With r2SCAN+U+rVV10, we obtain for KAg₂MoCl₈ (P1̄, triclinic) a magnetic moment per atom of 0.08 μ_B/atom. Calculations on Cs2VI4Br2 (P-1) with r2SCAN+U+rVV10 yield a valence band effective density of states N_v at 300 K of 8.6e+19 cm⁻³, an E(VB) − E(VB−1) in the spin channel of the valence-band maximum of 0.08 eV and an absolute energy difference between the majority- and minority-spin VBMs of 0.01 eV. Calculations on HfNb₄S₈ (P6₃/mmc, hexagonal) with DFT-r2SCAN yield an average Bader charge of Hf of 2.18 e, an average Bader charge of Nb of 1.50 e and an average Bader charge of S of -1.02 e. Calculations on Ir₇Al (Fm3̄m, cubic) with DFT-r2SCAN yield a bulk modulus of 344 GPa. With DFT-r2SCAN, we obtain for Hf₂ON₂ (Cc, monoclinic) a shortest Hf–N bond length of 2.02 angstrom and a shortest Hf–O bond length of 2.06 angstrom. Calculations on ordered GeBr₀.₅Cl₁.₅ (C2/m, monoclinic) with r2SCAN+rVV10 yield an energy above the hull (EAH) of 50 meV per atom, an E_coh per atom of 3.07 eV per atom and a ρ of 3.23 g/cm^3. Calculations on AuCrTe4 (P2/m) with r2SCAN+rVV10 yield a Δa/a (%) per 1% ΔV/V of 0.46, a Δb/b (%) per 1% ΔV/V of 0.09 and a percent c-axis strain at 1% volumetric strain of 0.45. With r2SCAN+rVV10, we obtain for glassy C₆₅B₂₆N₉ (density 2.812 g/cm³) (remark: a learned potential made the glass) a phonon heat capacity C_v(500 K) in the harmonic approximation of 1.33 J g⁻¹ K⁻¹ and a phonon heat capacity C_v(600 K) in the harmonic approximation of 1.50 J g⁻¹ K⁻¹. With DFT-r2SCAN, we obtain for Ti incorporated on the Fe sublattice (Ti_Fe) in iron(III) vanadate (Pnc2, orthorhombic) (1/4 substitution) (remark: not the ground state) a lattice parameter along the a axis of 4.816 angstrom, a cell parameter along the b axis of 4.472 angstrom, a cell parameter along the c axis of 5.573 angstrom, a ⟨d_NN⟩ (dopant site, 6-fold coordination) of 1.965 angstrom and a lattice volume change on a per-atom basis of -0.053 %. Calculations on glassy 27.1Al₂O₃-54.2ZrO₂-11.8Ga₂O₃-6.9TiO₂ (mol%) with r2SCAN+rVV10 (remark: a learned potential made the glass) yield a phonon heat capacity C_v(500 K) in the harmonic approximation of 0.671 J g⁻¹ K⁻¹ and a phonon heat capacity C_v(600 K) in the harmonic approximation of 0.699 J g⁻¹ K⁻¹. Calculations on Mo3Ir (Pm-3n) with DFT-r2SCAN yield a density of states N(E) averaged over approximately E_F ± 0.2 eV of 1.136 states/eV per atom. With r2SCAN+rVV10, we obtain for ordered ZrTe₀.₂₅S₂.₇₅ (Pm, monoclinic) an atomic volume of 21.6 Å³/atom. With r2SCAN+U, we obtain for In₂V₂O₇ (C2/m, monoclinic) a phonon mean free path at 50% cumulative lattice thermal conductivity at 300 K (BTE, r2SCAN+U) of 27.4 nm, a r2SCAN+U BTE 4ph share of heat-carrying phonon scattering at T = 300 K of 7.5 % and a normalised phonon thermal conductivity κ_ph/κ_ph,bulk at grain size d = 50 nm and T = 300 K (r2SCAN+U) of 64.2 %. With DFT-r2SCAN, we obtain for V₃GeC (Cmcm, orthorhombic) a V 3d contribution to N(E_F) in states per eV per V atom of 0.84, a Ge 4s contribution to N(E_F) in states per eV per Ge atom of 0.006, a Ge 4p contribution to N(E_F) in states per eV per Ge atom of 0.090 and a C 2p contribution to N(E_F) in states per eV per C atom of 0.062. Calculations on SrMnF5 (C2/c) with r2SCAN+U yield a DOS effective mass m_d* of the conduction band of 11 m_e, an effective density of states for electrons at T = 300 K of 9.8e+20 cm⁻³, an E(next same-spin CB) − E(lowest CB) of 1.99 eV, a m_h of 3.8 m_e, a valence-band density-of-states effective mass of 9.2 m_e and a valence band effective density of states N_v at 300 K of 7e+20 cm⁻³. With DFT-r2SCAN, we obtain for LiBeAs (P4/nmm) (at 300 K) a third- to second-order force ratio F_3/F_2 in percent at classical thermal displacements of 20, a % of heat-carrying phonon scattering from 4ph processes of 10 and a percentage contribution of tunneling to thermal conductivity of 2.